DFT results

MgHgSe2 (Cm), at 300 K | r2SCAN+rVV10 | median speed (heat carriers along the best direction) 1.8 km/s | median lifetime (heat carriers along the best direction) 4.1 ps
H6 La1 O6 P3 (P-1), T = 300 K | r2SCAN | median speed (heat carriers) 2.2 km/s
Al2 Ge1 O6 Sr1 (C2/c), T = 300 K | r2SCAN | median speed (heat carriers along the worst direction) 1.8 km/s | median lifetime (heat carriers along the worst direction) 4.7 ps
Cu1 K1 Np1 S3 (Cmcm), T = 300 K | r2SCAN | median speed (heat carriers along the best direction) 2.1 km/s | median lifetime (heat carriers along the best direction) 16 ps
cubic Hf3N4, T = 600 K | r2SCAN | median speed (heat carriers) 2.0 km/s
Mg2 Mn3 O8 (C2/m), T = 300 K | r2SCAN+U | median speed (heat carriers along the best direction) 4.1 km/s | median lifetime (heat carriers along the best direction) 9.7 ps
CaTaAsO6 (P-31c), at 300 K | r2SCAN | median speed (heat carriers along the worst direction) 1.8 km/s | median lifetime (heat carriers along the worst direction) 14 ps
Co1 O6 P2 (C2/c), T = 300 K | r2SCAN+U | median speed (heat carriers) 2.8 km/s
Sr2Fe3O3Se2 (Pbam), at 600 K | r2SCAN | median speed (heat carriers along the worst direction) 1.9 km/s | median lifetime (heat carriers along the worst direction) 2.5 ps
Al1 In1 S2 Se1 (Cmc2_1), T = 600 K | r2SCAN+rVV10 | median speed (heat carriers along the best direction) 1.8 km/s | median lifetime (heat carriers along the best direction) 7.6 ps
Pt1 S1 Se1 (P3m1), T = 600 K | r2SCAN+rVV10 | median speed (heat carriers along the best direction) 2.4 km/s | median lifetime (heat carriers along the best direction) 16 ps
Fe1 S1 (Cmme), T = 300 K | r2SCAN+rVV10 | median speed (heat carriers along the best direction) 2.9 km/s | median lifetime (heat carriers along the best direction) 20 ps
Sc2Se2S (Immm), at 300 K | r2SCAN | median speed (heat carriers along the best direction) 2.2 km/s | median lifetime (heat carriers along the best direction) 13 ps
C1 Mg1 Na3 O7 P1 (P2_1/m), T = 300 K | r2SCAN | median speed (heat carriers) 3.3 km/s
Cr2 Na2 S6 Ti1 (C2/m), T = 600 K | r2SCAN | median speed (heat carriers along the worst direction) 1.6 km/s | median lifetime (heat carriers along the worst direction) 2.6 ps
Ag1 S3 Ta1 (Cmcm), T = 300 K | r2SCAN | median speed (heat carriers along the best direction) 2.0 km/s | median lifetime (heat carriers along the best direction) 5.5 ps